| compound | symmetry | case | theory | remark | result |
|---|---|---|---|---|---|
| Rb2S5 | P212121 | - | r2SCAN and r2SCAN+rVV10 | - | largest component of the Pockels tensor 1.45 pm/V; maximum electro-optic figure of merit n³r 10.6 pm/V; highest n³r normalized by the relative permittivity in the field direction 1.61 pm/V |
| LiEr3In4 | Im-3m | - | r2SCAN+rVV10 | - | density ρ 8.27 g cm⁻³; signed distance to the hull of all other phases (positive above) 27 meV/atom; DOS at E_F 0.55 per eV per atom |
| BaCaZnAs₂ | Cmc2₁ | - | DFT-r2SCAN | - | powder SHG coefficient 4.97 pm/V; maximum SHG coefficient d for parallel pump and harmonic polarizations 9.15 pm/V; Miller coefficient 0.008 pm/V |
| AcSF | P4/nmm | V_S, in the growth that favours it most | r2SCAN with HSE06 band edges | further charges may be stable | formation energy E_f of the defect with charge +2 for a Fermi level at the top of the valence band -4.71 eV; formation energy E_f of the defect with charge +1 for a Fermi level at the top of the valence band -2.25 eV |